O5Ta2Zn (P21/c, No. 14)
functional: r²SCAN
total magnetic moment per atom: 0.0 μB per atom

Co6FeNi5 (Immm, No. 71)
functional: r²SCAN
total magnetic moment per atom: 1.5 μB per atom

Fe4NiIn2 (C2/m)
functional: SOGGA11
total magnetic moment per atom: 1.3 μB per atom

NiPdTi2 (Pm, No. 6)
functional: r²SCAN
total magnetic moment per atom: 0.0 μB per atom

La2TiInO6 (R-3)
functional: CAM-B3LYP
total magnetic moment per atom: 0.1 μB per atom

AlF7Na2V (Imma, No. 74)
functional: r²SCAN+U
total magnetic moment per atom: 0.0 μB per atom

ClHNiO (P63mc, No. 186)
functional: SOGGA
total magnetic moment per atom: 0.5 μB per atom

Ca3Ru (Cmmm, No. 65)
functional: r²SCAN
remark: the magnetic order is undecided
total magnetic moment per atom: 0.0 μB per atom

Cu2MgO8P2 (P-1, No. 2)
functional: r²SCAN+U
total magnetic moment per atom: 0.0 μB per atom

Cd2Mg12Ni3O21Zn4 (Cm, No. 8)
functional: r²SCAN+U
total magnetic moment per atom: 0.0 μB per atom

MnSi2Y (Pnma, No. 62)
functional: r²SCAN
total magnetic moment per atom: 0.0 μB per atom

Mg3MnO4 (Pmmm)
functional: LDA+U
total magnetic moment per atom: 0.0 μB per atom

BeNi2 (I4/mmm, No. 139)
functional: r²SCAN
remark: the magnetic order is undecided
total magnetic moment per atom: 0.0 μB per atom

monoclinic gallium telluride (C2/m, No. 12)
functional: HSE06+D3
total magnetic moment per atom: 0.0 μB per atom

Fe7Co4Ga (P-1)
functional: r²SCAN
total magnetic moment per atom: 2.2 μB per atom

Li8NbO6 (P-1, No. 2)
functional: r²SCAN
total magnetic moment per atom: 0.0 μB per atom

YZn8Zr3 (P3m1, No. 156)
functional: r²SCAN
total magnetic moment per atom: 0.4 μB per atom

K2Ni3O8Te (P21/c, No. 14)
functional: r²SCAN+U
remark: the magnetic order is undecided
total magnetic moment per atom: 0.3 μB per atom

Fe8WZr3 (R3m, No. 160)
functional: r²SCAN
total magnetic moment per atom: 1.4 μB per atom

Hf3NZr (Cm, No. 8)
functional: r²SCAN+rVV10
total magnetic moment per atom: 0.0 μB per atom

γ-manganese sulfide, at 1 GPa
functional: GGA-PBEsol
remark: not the ground state
total magnetic moment per atom: 2.4 μB per atom

Cl9Cu2K3Mg (P-3m1, No. 164)
functional: r²SCAN
total magnetic moment per atom: 0.0 μB per atom

NpF5 (C2/c)
functional: r²SCAN+rVV10
total magnetic moment per atom: 0.3 μB per atom

CuLaTe2 (P2/m, No. 10)
functional: r²SCAN+rVV10
total magnetic moment per atom: 0.0 μB per atom

AlInPd4 (P4/nmm, No. 129)
functional: r²SCAN+rVV10
total magnetic moment per atom: 0.0 μB per atom

Y2C electride (R-3m)
functional: r²SCAN
total magnetic moment per atom: 0.1 μB per atom

Mo6Fe7 (R-3m)
functional: r²SCAN
total magnetic moment per atom: 0.0 μB per atom

Y8Bi3Sb3 (C2)
functional: r²SCAN+rVV10
total magnetic moment per atom: 0.4 μB per atom

F2SSn (P3m1, No. 156)
functional: r²SCAN+rVV10
total magnetic moment per atom: 0.0 μB per atom

CsRb2Co3F9 (C2)
functional: PBE+U
total magnetic moment per atom: 0.6 μB per atom

CdCu2SSnTe3 (Cm, No. 8)
functional: HSE06
total magnetic moment per atom: 0.0 μB per atom

MnCuZn6 (P4/mmm), +1% biaxial strain in the (001) plane
functional: r²SCAN
total magnetic moment per atom: 0.4 μB per atom